At the r²SCAN+D3 level, matlockite-type BiOI shows a unit cell volume of 147.8 Å³ and a number of formula units Z of 2.